Calculated properties

Hg₃BiClI₂ (Pm)
functional: PBEsol
unit cell volume: 255.3 Å³
number of formula units Z: 1
volume per atom: 36.48 Å³

TiGaBr₆ (R-3)
functional: PBEsol
volume of the conventional unit cell (hexagonal axes): 622.8 Å³
number of formula units Z: 3

Ni₁₂AlAgCu₂ (P-1)
functional: r²SCAN
unit cell volume: 178.5 Å³
number of atoms in the cell: 16
volume per atom: 11.16 Å³

SrCuSi (P6₃/mmc)
functional: r²SCAN
unit-cell volume (Z = 2): 135.8 Å³

Al5PAs3Sb (Cm)
functional: r²SCAN
conventional cell volume: 471.1 Å³
number of formula units Z: 2
volume per atom: 23.55 Å³

In₅N₂P₃ (Cm)
functional: PBEsol
unit cell volume (20 atoms): 417.2 Å³

CoAg₂Ni₆Cu₆ (Fmm2)
functional: PBEsol
unit cell volume (Z = 4): 696.6 Å³

Y₂MoWO₈ (C2)
functional: r²SCAN
unit cell volume: 291.5 Å³
number of formula units Z: 2